Computed values

Task: estimate the r2SCAN+rVV10 result for orthorhombic Ba3Bi5 (space group Fdd2, no. 43).
Answer: cell volume V 2476 Å³, number of formula units Z 8 and volume per atom 38.68 Å³

Task: estimate the PET-MAD-S 1.6 (machine-learned potential) result for trigonal Sc2Hf3N4 (space group P-3m1, no. 164).
Answer: unit cell volume 114.3 Å³ and number of atoms in the cell 9